r²SCAN gives cubic TbMgCo4 (F-43m, cubic) a heat of formation of -0.08 eV/atom.
GGA-PBEsol predicts that cubic TaZnRhAl (F-43m, cubic) has a lowest zone-center optical phonon frequency (negative if imaginary) of 123.5 cm-1.
r²SCAN predicts that triclinic Ru3Al2Si3 (P-1, triclinic) has an elastic constant C24 of 21.7 GPa, an elastic constant C25 of 2.9 GPa, an elastic constant C26 of -14.4 GPa, an elastic constant C34 of -2.2 GPa, an elastic constant C35 of 0.8 GPa and an elastic constant C36 of 10.6 GPa.
GGA-PBEsol predicts that PbCdZn6Se8 (P-42m) (remark: doubtful: the gap is so narrow that the bands may be inverted) has a hole effective mass mh* harmonically averaged over directions of 0.680 mₑ.
r²SCAN gives trigonal SrGeTeO6 (P-31c, trigonal) an electron Fröhlich coupling constant of 2.19, a binding energy of the electron polaron of 134 meV, an effective mass of the electron polaron of 0.74 mₑ and an average LO phonon energy of 60 meV.
r2SCAN+U predicts that orthorhombic Li4CoF7 (Imm2, orthorhombic) has a calculated band gap of 2.52 eV.
r²SCAN gives hexagonal ScPt9In4 (P6_3/mmc, hexagonal) a volume per atom of 17.9 Å3/atom.
r²SCAN gives monoclinic K2Na2CeO4 (C2/m, monoclinic) (T = 600 K) a third-order anharmonic force in classically sampled thermal configurations as a percent of the harmonic force of 27, a 4ph percentage of the scattering rate of heat-carrying modes of 11 and a coherences' conductivity κC as a percentage of total lattice thermal conductivity of 18.
r²SCAN predicts that tetragonal AgHgF4 (I4/mcm, tetragonal) has an ω_max of 472 cm-1, a highest longitudinal-optic mode frequency at the Brillouin zone centre of 446 cm-1, a phonon band center of 206 cm-1, a Debye temperature θD from the average phonon frequency of 394 K, a largest phonon DOS gap of 0 cm-1 and a zero-point energy (ZPE) of 38.2 meV atom⁻¹.
r²SCAN gives monoclinic HfAs2O7 (P2_1/c, monoclinic) an electron effective mass along the a axis of 0.57 mₑ, an electron effective mass me* along the b direction of 0.58 mₑ and a me* (⊥ ab) of 0.63 mₑ.
HSE06+BSE gives monoclinic HgCN2 (P2_1/c, monoclinic) an exciton binding energy (lowest direct state) of 0.536 eV and a n(589 nm) with excitonic effects of 2.284.
HISS gives orthorhombic TiWCoCu (Pmmm, orthorhombic) (uniaxial [001] strain of +1%) a lowest zone-center optical phonon frequency (negative if imaginary) of 119.1 cm-1.
r²SCAN predicts that a D022 VPd3(101) slab (Pd termination above V) has a workfunction of 4.19 eV.
r2SCAN+rVV10 gives Cs2PbMgI6 (Fm-3m) an average electron effective mass of 0.28 mₑ.
r²SCAN predicts that hexagonal Ca3IrAl3Si2 (P-62m, hexagonal) has a plasma frequency ωp of 3.65 eV, an rms Fermi velocity ⟨v_F²⟩^(1/2) of 3.65 ×10⁵ m/s, a product of resistivity and mean free path of 16.7 ×10⁻¹⁶ Ω m², a smallest principal plasma frequency of 2.75 eV, a ħω_p (max) of 4.03 eV and a product of resistivity and electron mean free path along the most favourable axis of 14.6 ×10⁻¹⁶ Ω m².
r2SCAN+U gives a trigonal BaSrFe4O8(10-10) slab (P-31m, trigonal) (Fe2O3 termination above Fe2O3, from the bulk band edges) an E_vac − E_VBM of 7.37 eV.
r²SCAN gives K3NaBe2H8 (P-3m1) a calculated band gap of 4.97 eV.
r²SCAN predicts that orthorhombic Ti2NiPd6 (Fmmm, orthorhombic) has a R(450 nm) of 62 %, a R(550 nm) of 57 %, a R(633 nm) of 58 % and a R(650 nm) of 58 %.
r²SCAN predicts that rhombohedral Ba2MgB2S6 (R-3m, rhombohedral) has a heat of formation of -1.43 eV/atom.
r²SCAN gives tetragonal V2Ga (I4/mmm, tetragonal) a mass density of 6.81 g/cm^3.
r²SCAN predicts that LaHgSn2 (P4/mmm) has a shear modulus μ of 23 GPa and a modulus of elasticity of 62 GPa.
GGA-PBEsol predicts that Pd4AuSn (C2/m) (-1.5% uniaxial strain along [001]) (remark: without LO-TO splitting) has a highest optical phonon frequency at Γ of 206 cm-1.
r²SCAN predicts that ZnHfRuO6 (P321) (remark: the magnetic order is undecided) has a maximum magnetic moment on an individual atom of 1.07 Bohr magnetons, a magnetization of 0.23 T, a magnitude of the spin polarisation of the Fermi-level density of states of 100 % and a magnetic energy difference ΔE = E_other − EFM (lowest-energy other order) of 1 meV per magnetic atom.
r²SCAN predicts that hexagonal HoNi4B (P6/mmm, hexagonal) has an absorption cross section per particle volume (C_abs/V) for a small sphere immersed in water, 400 to 700 nm of 16 μm²/μm³ and an absorption cross section per particle volume (C_abs/V) for a small sphere immersed in water, 700 to 1350 nm of 4.5 μm²/μm³.
r2SCAN+rVV10 gives triclinic BaBi2F12 (P-1, triclinic) a hole density-of-states effective mass of 29 mₑ, a VB effective density of states at 300 K of 3.9e+21 cm^-3 and a ΔE(VB1–VB2) of 0.00 eV.
r2SCAN with HSE06 band edges gives the Cr3Si–SiGe(100) interface an electron injection barrier of 0.71 eV and a hole injection barrier of 0.32 eV.
r²SCAN predicts that Cu2In (Pnma) has a mass density of 9.034 g/cm^3, a nearest-neighbor distance averaged over all atoms of 2.629 Å, a unit-cell parameter a of 5.464 Å, a unit-cell parameter b of 4.003 Å, a cell length c of 8.131 Å and an average nearest-neighbor distance at the 12-coordinate Cu site of 2.752 Å.
PET-OMat-S+D3(BJ) (machine-learned potential) gives 1T-HfS2 (P-3m1) (+1.5% biaxial strain in the (0001) plane) a lowest zone-center optical phonon frequency (negative if imaginary) of 141.0 cm-1.
r2SCAN with HSE06 band edges predicts that C on O's site in Sm(SeO3)Cl (Pnma) (site 4c at 0.25 0.25 0.81) (remark: further charges may be stable; 4f levels left out) has a (3+/2+) defect level above the top of the valence band of 0.82 eV, a (3+/2+) defect level below the bottom of the conduction band of 5.22 eV, a (2+/1+) defect level above the top of the valence band of 1.97 eV, a (2+/1+) defect level below the bottom of the conduction band of 4.07 eV, a (1+/0) defect level above the top of the valence band of 3.06 eV and a (1+/0) defect level below the bottom of the conduction band of 2.99 eV.
r2SCAN and r2SCAN+rVV10 predicts that Ba6TeSe3S2 (C2/m) has a static dielectric constant of 12.8.
r2SCAN+rVV10 predicts that CuGaTiTe3 (P21/m) has a number of 3d electrons per copper atom in filled states of 9.8, a centroid of the occupied Cu 3d PDOS (EF = 0) of -3.24 eV, a number of 4s electrons per gallium atom in filled states of 1.8, a centroid of the occupied Ga 4s PDOS (EF = 0) of -4.87 eV, a number of 4p electrons per gallium atom in filled states of 1.3 and a number of 3d electrons per titanium atom in filled states of 2.8.
HSE gives a tetragonal BaMgAu2Ga(100) slab (I-4m2, tetragonal) (8.9 Å thick film) a workfunction of 3.14 eV.